Computed values

Y2Au15In2 in R-3m
functional: r2SCAN meta-GGA
main component Vzz of the EFG tensor at Y: 3.02 ×10²¹ V/m²
EFG asymmetry parameter η at the Y site: 0.00
main component Vzz of the EFG tensor at In: -4.09 ×10²¹ V/m²
EFG asymmetry parameter η at the In site: 0.00
In quadrupolar coupling constant CQ (absolute value): 76.4 MHz
highest ν_NQR(In): 12.7 MHz

intermetallic V5W4Fe in P4/mmm, no. 123
functional: r2SCAN meta-GGA
main component Vzz of the EFG tensor at Fe: -2.96 ×10²¹ V/m²
EFG asymmetry parameter η at the Fe site: 0.00

FrH4I3 in C2/m
functional: r2SCAN+rVV10
main component Vzz of the EFG tensor at Fr: 8.05 ×10²¹ V/m²
EFG asymmetry parameter η at the Fr site: 0.58

BaMn2Sb2 (barium manganese antimonide) in I4/mmm, no. 139
functional: r2SCAN+rVV10
main component Vzz of the EFG tensor at Ba: -1.41 ×10²¹ V/m²
EFG asymmetry parameter η at the Ba site: 0.00
Ba quadrupolar coupling constant CQ (absolute value): 8.03 MHz
highest ν_NQR(Ba): 4.01 MHz
main component Vzz of the EFG tensor at Mn: 1.57 ×10²¹ V/m²
EFG asymmetry parameter η at the Mn site: 0.00

Y2MnGe4O12 in Cmme, no. 67
functional: r2SCAN+U
main component Vzz of the EFG tensor at Mn: 9.10 ×10²¹ V/m²
EFG asymmetry parameter η at the Mn site: 0.10
Mn quadrupolar coupling constant CQ (absolute value): 72.6 MHz
highest ν_NQR(Mn): 21.7 MHz
main component Vzz of the EFG tensor at Ge: -10.2 ×10²¹ V/m²
EFG asymmetry parameter η at the Ge site: 0.57

intermetallic BaPdSn6 in P4/mmm, no. 123
functional: r2SCAN meta-GGA
main component Vzz of the EFG tensor at Ba: 6.03 ×10²¹ V/m²
EFG asymmetry parameter η at the Ba site: 0.00
Ba quadrupolar coupling constant CQ (absolute value): 34.4 MHz
highest ν_NQR(Ba): 17.2 MHz
main component Vzz of the EFG tensor at Pd: 0.65 ×10²¹ V/m²
EFG asymmetry parameter η at the Pd site: 0.00

intermetallic TaV4W in F-43m, no. 216
functional: r2SCAN meta-GGA
main component Vzz of the EFG tensor at Ta: 0.00 ×10²¹ V/m²
main component Vzz of the EFG tensor at V: 3.20 ×10²¹ V/m²
EFG asymmetry parameter η at the V site: 0.00
V quadrupolar coupling constant CQ (absolute value): 4.03 MHz
highest ν_NQR(V): 0.863 MHz
main component Vzz of the EFG tensor at W: 0.00 ×10²¹ V/m²

Yb3Cu4Si4 (ytterbium copper silicide) in Immm, no. 71
functional: r2SCAN meta-GGA
main component Vzz of the EFG tensor at Cu: -2.02 ×10²¹ V/m²
EFG asymmetry parameter η at the Cu site: 0.68
Cu quadrupolar coupling constant CQ (absolute value): 10.8 MHz
highest ν_NQR(Cu): 5.78 MHz

CaLa2Rh4As3 in P-4m2
functional: r2SCAN meta-GGA
main component Vzz of the EFG tensor at Ca: 3.23 ×10²¹ V/m²
EFG asymmetry parameter η at the Ca site: 0.00
Ca quadrupolar coupling constant CQ (absolute value): 3.18 MHz
highest ν_NQR(Ca): 0.682 MHz
main component Vzz of the EFG tensor at La: -6.20 ×10²¹ V/m²
EFG asymmetry parameter η at the La site: 0.73

MgMn2S4 in P2/m
functional: r2SCAN meta-GGA
main component Vzz of the EFG tensor at Mg: -1.59 ×10²¹ V/m²
EFG asymmetry parameter η at the Mg site: 0.27
Mg quadrupolar coupling constant CQ (absolute value): 7.67 MHz
highest ν_NQR(Mg): 2.27 MHz

intermetallic Cs2AgBi in Cmcm, no. 63
functional: r2SCAN+rVV10
main component Vzz of the EFG tensor at Cs: -4.42 ×10²¹ V/m²
EFG asymmetry parameter η at the Cs site: 0.24
Cs quadrupolar coupling constant CQ (absolute value): 0.367 MHz
highest ν_NQR(Cs): 0.078 MHz
main component Vzz of the EFG tensor at Ag: -18.8 ×10²¹ V/m²
EFG asymmetry parameter η at the Ag site: 0.04

intermetallic Ca3Mg7Al2 in R-3m, no. 166
functional: r2SCAN meta-GGA
main component Vzz of the EFG tensor at Al: -2.31 ×10²¹ V/m²
EFG asymmetry parameter η at the Al site: 0.00
Al quadrupolar coupling constant CQ (absolute value): 8.19 MHz
highest ν_NQR(Al): 2.46 MHz